Computed values

Formula & Space group & Case & Functional & Remark & Result \\
\hline
Li2O & P42/mnm & +1% biaxial strain in the (001) plane & PET-OMAD-S (machine-learned potential) & - & elastic strain energy 0.768 meV atom⁻¹; avg. in-plane stress (+ = tension) 1.301 GPa \\
ScK$_{2}$CsP$_{2}$O$_{8}$ & P-3m1, No. 164 & +2.4% uniaxial strain along [11-20] & PBEsol & - & elastic strain energy 3.306 meV atom⁻¹; uniaxial stress (+ tensile, − compressive) 3.036 GPa \\
AlRu$_{2}$Nb & Fm-3m, No. 225 & +1% biaxial strain in the (001) plane & HSE06 & - & elastic strain energy 4.642 meV atom⁻¹; avg. in-plane stress (+ = tension) 5.114 GPa \\
Cu$_{3}$Ti & Pmmn, No. 59 & -1.5% uniaxial strain along [100] & PET-OMAD-S (machine-learned potential) & - & elastic strain energy 2.000 meV atom⁻¹; uniaxial stress (+ tensile, − compressive) -3.406 GPa \\
B2NP & Pmc21 & +2.4% biaxial strain in the (001) plane & PBEsol & - & elastic strain energy 18.03 meV atom⁻¹; avg. in-plane stress (+ = tension) 13.58 GPa \\
PtSn$_{2}$S$_{4}$Se$_{2}$ & C2/m, No. 12 & +1% biaxial strain in the (100) plane, other dimensions held & rev-vdW-DF2 & - & elastic strain energy 1.684 meV atom⁻¹; avg. in-plane stress (+ = tension) 1.151 GPa \\
pre-perovskite TiPbO$_{3}$ & - & -3.6% uniaxial strain along [001] & MACE-MPA-0 (machine-learned potential) & - & elastic strain energy 7.719 meV atom⁻¹; uniaxial stress (+ tensile, − compressive) -4.311 GPa \\
ordered In$_{0.25}$Ga$_{0.75}$P$_{0.25}$Sb$_{0.75}$ & Amm2, No. 38 & -3% biaxial strain in the (100) plane & PBEsol & - & elastic strain energy 17.60 meV atom⁻¹; avg. in-plane stress (+ = tension) -3.422 GPa \\
CuNi$_{2}$Sc$_{3}$ & P-3m1, No. 164 & -1.6% biaxial strain in the (0001) plane & PET-OMAD-S (machine-learned potential) & - & elastic strain energy 5.104 meV atom⁻¹; avg. in-plane stress (+ = tension) -3.321 GPa \\
Sr$_{2}$SiF$_{8}$ & C2/m, No. 12 & +3% uniaxial strain along [001] & WC & - & elastic strain energy 3.562 meV atom⁻¹; uniaxial stress (+ tensile, − compressive) 2.995 GPa \\
ordered In$_{2}$As$_{0.5}$P$_{0.5}$Bi & I-4, No. 82 & +0.75% biaxial strain in the (001) plane & r2SCAN & - & elastic strain energy 0.701 meV atom⁻¹; avg. in-plane stress (+ = tension) 0.460 GPa \\
ordered In$_{0.5}$Al$_{0.5}$P$_{0.25}$As$_{0.75}$ & P3m1, No. 156 & +1.2% biaxial strain in the (10-10) plane & PBEsol & - & elastic strain energy 2.824 meV atom⁻¹; avg. in-plane stress (+ = tension) 1.510 GPa \\
AlZnScO$_{4}$ & R3m, No. 160 & -3.6% uniaxial strain along [0001], other dimensions held & PBEsol & - & elastic strain energy 14.58 meV atom⁻¹; uniaxial stress (+ tensile, − compressive) -11.87 GPa \\
chalcopyrite GaAgS$_{2}$ & I-42d, No. 122 & +1% uniaxial strain along [100] & SOGGA11 & - & elastic strain energy -10.68 meV atom⁻¹; uniaxial stress (+ tensile, − compressive) -0.019 GPa \\
O1-NiO$_{2}$ & - & +0.75% uniaxial strain along [1-100] & optPBE-vdW & - & elastic strain energy 0.477 meV atom⁻¹; uniaxial stress (+ tensile, − compressive) 2.182 GPa \\
Nb$_{2}$SrBa$_{3}$O$_{9}$ & P-3m1, No. 164 & +3% uniaxial strain along [11-20] & PBEsol & - & elastic strain energy 6.166 meV atom⁻¹; uniaxial stress (+ tensile, − compressive) 4.209 GPa \\
Lu$_{3}$LaO$_{6}$ & Pmn2$_{1}$, No. 31 & -1% biaxial strain in the (100) plane & PBEsol & - & elastic strain energy 2.201 meV atom⁻¹; avg. in-plane stress (+ = tension) -2.789 GPa \\
K$_{2}$TeBr$_{4}$I$_{2}$ & I4/m, No. 87 & +3% biaxial strain in the (001) plane, other dimensions held & PET-MAD-S 1.6 (machine-learned potential) & - & elastic strain energy 4.310 meV atom⁻¹; avg. in-plane stress (+ = tension) 0.548 GPa \\
Zn$_{2}$PdCu$_{3}$Ca & Fmm2, No. 42 & -0.8% biaxial strain in the (001) plane & PBEsol & - & elastic strain energy 1.196 meV atom⁻¹; avg. in-plane stress (+ = tension) -1.553 GPa \\
Fe$_{3}$VTa$_{2}$ & R-3m, No. 166 & +1.5% biaxial strain in the (0001) plane & SevenNet-0 (machine-learned potential) & - & elastic strain energy 4.595 meV atom⁻¹; avg. in-plane stress (+ = tension) 3.702 GPa \\
ZnMgCd$_{4}$Se$_{5}$Te & Cm, No. 8 & -1% biaxial strain in the (001) plane & PBEsol & - & elastic strain energy 1.120 meV atom⁻¹; avg. in-plane stress (+ = tension) -0.650 GPa \\
La2CuIrAs2O2 & P-4m2 & -1.5% biaxial strain in the (001) plane & MACE-MPA-0 (machine-learned potential) & - & elastic strain energy 3.307 meV atom⁻¹; avg. in-plane stress (+ = tension) -1.949 GPa \\
CrB-type YSi & - & +1.6% uniaxial strain along [100], other dimensions held & PET-OMat-S (machine-learned potential) & - & elastic strain energy 2.466 meV atom⁻¹; uniaxial stress (+ tensile, − compressive) 2.282 GPa \\
CoHfSi & Pnma, No. 62 & -1.2% biaxial strain in the (001) plane & PET-OMat-S (machine-learned potential) & - & elastic strain energy 3.666 meV atom⁻¹; avg. in-plane stress (+ = tension) -3.386 GPa \\
orthorhombic tridymite (SiO$_{2}$) & C222$_{1}$, No. 20 & -1% uniaxial strain along [001] & LDA & - & elastic strain energy 0.394 meV atom⁻¹; uniaxial stress (+ tensile, − compressive) -0.413 GPa \\
ordered Rb$_{0.5}$K$_{0.5}$LiSe & P4mm, No. 99 & -3% biaxial strain in the (110) plane & PBEsol+D3(BJ) & - & elastic strain energy 10.67 meV atom⁻¹; avg. in-plane stress (+ = tension) -2.602 GPa \\
CoFe$_{3}$N$_{4}$ & P-43m, No. 215 & +1.5% biaxial strain in the (001) plane, other dimensions held & r2SCAN & doubtful & elastic strain energy 7.725 meV atom⁻¹ \\
Pb$_{3}$CaGe$_{2}$O$_{8}$ & C2, No. 5 & +0.5% uniaxial strain along [010] & PBEsol & - & elastic strain energy 0.122 meV atom⁻¹; uniaxial stress (+ tensile, − compressive) 0.515 GPa \\
Ti4RuPd & P4/mmm & -3% biaxial strain in the (001) plane & HSE06 & - & elastic strain energy 23.17 meV atom⁻¹; avg. in-plane stress (+ = tension) -6.572 GPa \\
GaAl4N2P3 & I-4m2 & +0.5% uniaxial strain along [001] & PET-OMAD-S (machine-learned potential) & - & elastic strain energy 0.082 meV atom⁻¹; uniaxial stress (+ tensile, − compressive) 0.348 GPa \\
C11b PdTi$_{2}$ & - & -0.75% uniaxial strain along [100] & EAM (force field) & - & elastic strain energy 0.054 meV atom⁻¹; uniaxial stress (+ tensile, − compressive) -0.103 GPa \\
Al$_{4}$CoIr$_{5}$ & P4/mmm, No. 123 & +1% biaxial strain in the (001) plane, other dimensions held & MACE-MPA-0 (machine-learned potential) & - & elastic strain energy 4.465 meV atom⁻¹; avg. in-plane stress (+ = tension) 5.123 GPa \\